First-principles data

r2SCAN+U+rVV10 run on Cs2CuNiCl6 (I4/mmm, #139) finished: conventional cell volume (Z = 2) = 493.8 Å³
EAM (force field) run on Ti2FeCo (P4/mmm, #123) finished: conventional cell volume = 56.44 Å³, number of atoms in the cell = 4
B3LYP run on Li2MgAlBTe5 (C222_1, #20) finished: conventional cell volume (Z = 4) = 1171 Å³
r²SCAN run on Ca2In (Pnma, #62) finished: conventional cell volume (Z = 4) = 385.4 Å³
PET-OMAD-S (machine-learned potential) run on InGaAl2Sb3As (Cm) finished: conventional cell volume = 458.2 Å³, number of formula units Z = 2
HISS run on MgScPdSn (F-43m, #216) finished: conventional cell volume (16 atoms) = 310.3 Å³
r²SCAN run on KCuPtS3 (Cmcm, #63) finished: conventional cell volume (Z = 4) = 493.4 Å³, volume per atom = 20.56 Å³
PET-OMat-S (machine-learned potential) run on HfTi5Cr2N8 (I4/mmm) (remark: not the ground state) finished: conventional cell volume = 312.5 Å³, number of formula units Z = 2, volume per atom = 9.766 Å³
HSE06 run on Co2PtNi (I4/mmm, #139) finished: conventional cell volume = 103.6 Å³, number of formula units Z = 2
r2SCAN+rVV10 run on RaHfN2 (P4/nmm, #129) finished: conventional cell volume = 148.2 Å³, number of formula units Z = 2
r²SCAN run on Li2Au6In (P4_2/mnm, #136) finished: conventional cell volume = 306.0 Å³, number of formula units Z = 2, volume per atom = 17.00 Å³
r²SCAN run on Mn3Ge (I4mm) finished: conventional cell volume (Z = 2) = 110.2 Å³